{"compound": "AgW", "space_group": "Cmmm", "method": "DFT (PBE)", "unit cell volume [Å³]": 67.40, "number of atoms in the cell": 4}
{"compound": "BaNi2O7Sn2", "space_group": "I4/mmm", "method": "r²SCAN+rVV10", "remark": "not the ground state", "unit cell volume (Z = 2) [Å³]": 289.8}
{"compound": "InLi2Zn", "space_group": "F-43m", "method": "r²SCAN+rVV10", "unit cell volume (Z = 4) [Å³]": 262.7, "volume per atom [Å³]": 16.42}
{"compound": "beta-CdTeO3", "space_group": "Pnma", "method": "HSE06+D3", "unit cell volume [Å³]": 1160, "number of atoms in the cell": 80, "volume per atom [Å³]": 14.50}
{"compound": "Br4PbSn", "space_group": "Pmc2_1", "method": "r²SCAN+rVV10", "unit cell volume (Z = 2) [Å³]": 364.3}
{"compound": "InMg5Ni", "space_group": "P4/mmm", "method": "DFT (r2SCAN)", "unit cell volume (Z = 1) [Å³]": 141.9}
{"compound": "Ca2PdAu3In2", "space_group": "P3m1", "method": "hybrid DFT (HSE06)", "unit cell volume (Z = 1) [Å³]": 176.4}
{"compound": "Al4Co3", "space_group": "C2/m", "method": "DFT (PBEsol)", "unit cell volume [Å³]": 192.6, "number of formula units Z": 2}
{"compound": "Co5Ir3Ru4", "space_group": "C2", "method": "DFT (r2SCAN)", "unit cell volume (24 atoms) [Å³]": 295.7}
{"compound": "N3Ta2Ti", "space_group": "P-6", "method": "PET-OMat-S (machine-learned potential)", "unit cell volume [Å³]": 67.25, "number of atoms in the cell": 6, "volume per atom [Å³]": 11.21}
{"compound": "O3-NaO2Ti", "space_group": "R-3m", "method": "DFT (PBEsol)", "unit cell volume (hexagonal axes) [Å³]": 124.5, "number of atoms in the cell": 12}
{"compound": "Ge5SeTe4", "space_group": "I4/mmm", "method": "r²SCAN+rVV10", "unit cell volume [Å³]": 507.2, "number of atoms in the cell": 20, "volume per atom [Å³]": 25.36}